DFT results

Formula & Symmetry & Method & Result \\
\hline
Sc$_3$Bi$_2$Te & C2/m & r2SCAN+rVV10 & cell volume V 631.2 Å³; number of formula units Z 4 \\
Ta$_4$CoSi & I422 & PET-OMat-S (machine-learned potential) & cell volume V (Z = 2) 190.9 Å³; volume per atom 15.91 Å³ \\
Pb$_3$ZrSn$_2$O$_9$ & Cmm2 & PBE & unit-cell volume (30 atoms) 432.0 Å³ \\
Bi$_2$In$_2$S & R$\bar{3}$m & r2SCAN & conventional cell volume (hexagonal axes) 416.5 Å³; number of atoms in the cell 15 \\